Pnma CaTiO3(001) on Pnnm RuSb2(110) was studied in r2SCAN+rVV10 with HSE06 band edges, where its valence band discontinuity ΔE<sub>v</sub> (positive if higher in CaTiO<sub>3</sub>) equals -3.16 eV and its conduction band discontinuity ΔE<sub>c</sub> (positive if higher in CaTiO<sub>3</sub>) equals 0.249 eV.

orthorhombic RuSb<sub>2</sub>(010) on orthorhombic CaCl<sub>2</sub>(100) was studied in r2SCAN+rVV10 with HSE06 band edges, where its valence band discontinuity ΔE<sub>v</sub> (positive if higher in RuSb<sub>2</sub>) equals 3.84 eV and its conduction band discontinuity ΔE<sub>c</sub> (positive if higher in RuSb<sub>2</sub>) equals -2.68 eV.

Within r2SCAN+rVV10 with HSE06 band edges, cubic TbNiSb(110) on tetragonal CuGaS<sub>2</sub>(110) (remark: 4f levels left out) is found to have a valence band discontinuity ΔE<sub>v</sub> (positive if higher in TbNiSb) of 0.883 eV and a conduction band discontinuity ΔE<sub>c</sub> (positive if higher in TbNiSb) of -0.853 eV.

Cmcm Sr2Ta2O7(010) on F-43m GaN(110) was studied in r2SCAN+rVV10 with HSE06 band edges, where its valence band discontinuity ΔE<sub>v</sub> (positive if higher in Sr<sub>2</sub>Ta<sub>2</sub>O<sub>7</sub>) equals -1.30 eV and its conduction band discontinuity ΔE<sub>c</sub> (positive if higher in Sr<sub>2</sub>Ta<sub>2</sub>O<sub>7</sub>) equals 0.0503 eV.

Within r2SCAN+rVV10 with HSE06 band edges, trigonal MgBr<sub>2</sub>(0001) on PuBr3-type DyCl<sub>3</sub>(021) (remark: 4f levels left out) is found to have a valence band discontinuity ΔE<sub>v</sub> (positive if higher in MgBr<sub>2</sub>) of 0.673 eV and a conduction band discontinuity ΔE<sub>c</sub> (positive if higher in MgBr<sub>2</sub>) of 1.35 eV.

Within r2SCAN+rVV10 with HSE06 band edges, rhombohedral AgScO<sub>2</sub>(01-12) on tetragonal LaCuOS(001) is found to have a valence band discontinuity ΔE<sub>v</sub> (positive if higher in AgScO<sub>2</sub>) of -1.54 eV and a conduction band discontinuity ΔE<sub>c</sub> (positive if higher in AgScO<sub>2</sub>) of -0.87 eV.

half-Heusler YNiSb(110) on SiC(110) (F-43m) was studied in r2SCAN+rVV10 with HSE06 band edges, where its valence band discontinuity ΔE<sub>v</sub> (positive if higher in YNiSb) equals 1.46 eV and its conduction band discontinuity ΔE<sub>c</sub> (positive if higher in YNiSb) equals -0.36 eV.

Within r2SCAN+rVV10 with HSE06 band edges, cubic CdS(100) on orthorhombic Al<sub>4</sub>CO<sub>4</sub>(010) is found to have a valence band discontinuity ΔE<sub>v</sub> (positive if higher in CdS) of 1.15 eV and a conduction band discontinuity ΔE<sub>c</sub> (positive if higher in CdS) of -1.95 eV.

Within r2SCAN+rVV10 with HSE06 band edges, orthorhombic Si<sub>2</sub>N<sub>2</sub>O(110) on rhombohedral RbLuS<sub>2</sub>(10-14) is found to have a valence band discontinuity ΔE<sub>v</sub> (positive if higher in Si<sub>2</sub>N<sub>2</sub>O) of -1.12 eV and a conduction band discontinuity ΔE<sub>c</sub> (positive if higher in Si<sub>2</sub>N<sub>2</sub>O) of 2.30 eV.

Within HSE06, tetragonal Ga<sub>2</sub>AsP(100) [zincblende (110)] on tetragonal AlGaAs<sub>2</sub>(112) [zincblende (110)], lattice match 2 (remark: not checked against measurements) is found to have a valence band discontinuity ΔE<sub>v</sub> (positive if higher in Ga<sub>2</sub>AsP) of 0.04 eV and a conduction band discontinuity ΔE<sub>c</sub> (positive if higher in Ga<sub>2</sub>AsP) of 0.04 eV.

Within r2SCAN+rVV10 with HSE06 band edges, tetragonal CuInS<sub>2</sub>(103) on tetragonal CuGaS<sub>2</sub>(103) (remark: not checked against measurements) is found to have a valence band discontinuity ΔE<sub>v</sub> (positive if higher in CuInS<sub>2</sub>) of 0.07 eV and a conduction band discontinuity ΔE<sub>c</sub> (positive if higher in CuInS<sub>2</sub>) of -0.93 eV.

Within r2SCAN+rVV10 with HSE06 band edges, tetragonal WO<sub>3</sub>(001) on cubic SrMnO<sub>3</sub>(100) is found to have a valence band discontinuity ΔE<sub>v</sub> (positive if higher in WO<sub>3</sub>) of -0.572 eV and a conduction band discontinuity ΔE<sub>c</sub> (positive if higher in WO<sub>3</sub>) of -0.859 eV.